Within DFT-r2SCAN, Al4ScLa (No. 166) is found to have a bulk modulus of 78 GPa.
CuLa2CsSe4 (No. 63) was studied in r2SCAN+rVV10, where its bulk modulus equals 46 GPa.
Within DFT-r2SCAN, PdMn5S8 (No. 216) is found to have a bulk modulus of 77 GPa.
Zn3Cu5 (No. 65) was studied in DFT-r2SCAN, where its bulk modulus equals 140 GPa.
Within DFT-r2SCAN, Ba2Ag2ZnO2Se2 (Cmce) is found to have a bulk modulus of 56 GPa.
Within DFT-r2SCAN, Sr6YGaB6O18 (No. 148) is found to have a bulk modulus of 91 GPa.
GaInZnSc (No. 47) was studied in DFT-r2SCAN, where its bulk modulus equals 81 GPa.
Al4Au3AgY2 (No. 115) was studied in DFT-r2SCAN, where its bulk modulus equals 109 GPa.
Within DFT-r2SCAN, antiperovskite Na3OI is found to have a bulk modulus of 34 GPa.
Within MACE-MPA-0 (machine-learned potential), Ni5CoPtFe2 (No. 8) is found to have a bulk modulus of 206 GPa.
Within DFT-r2SCAN, Sr2Mg6Zn3 (P-62m) is found to have a bulk modulus of 34 GPa.
Within DFT-PBEsol, MgAgNaSiTe4 (No. 82) is found to have a bulk modulus of 32 GPa.
RuBa2O3N (No. 71) was studied in DFT-r2SCAN, where its bulk modulus equals 127 GPa.
PtGdSi (No. 109) was studied in DFT-r2SCAN, where its bulk modulus equals 129 GPa.
Within DFT-r2SCAN, Mn3P4 (No. 12) is found to have a bulk modulus of 93 GPa.
CsAl3Se8O21 (No. 190) was studied in r2SCAN+rVV10, where its bulk modulus equals 44 GPa.
Within PET-OMat-S (machine-learned potential), Hf4TiMo (Amm2) is found to have a bulk modulus of 107 GPa.
Within DFT-r2SCAN, Zr2FeNiSb2 (R3m) is found to have a bulk modulus of 139 GPa.
Within DFT-r2SCAN, PdMgDy (No. 189) is found to have a bulk modulus of 77 GPa.
Within DFT-r2SCAN, Ca2Pd5Zn4 (Fmmm) is found to have a bulk modulus of 88 GPa.
Within DFT-r2SCAN, LaZrZn2 (P4/mmm) is found to have a bulk modulus of 74 GPa.
Within r2SCAN+rVV10, AgCd2AlTe4 (I-42m) is found to have a bulk modulus of 46 GPa.
Within DFT-PBEsol, Ca2La2AlGa3Si4 (Cm) is found to have a bulk modulus of 67 GPa.
Within r2SCAN+U, CoZnMgF6 (No. 163) is found to have a bulk modulus of 105 GPa.